DFT results

HfMo2O6 (P21/c) | r2SCAN | unit cell volume (36 atoms): 411.1 Å³ | volume per atom: 11.42 Å³
Mo2Ir3Si4 (Imm2) | r2SCAN | volume of the unit cell (18 atoms): 290.5 Å³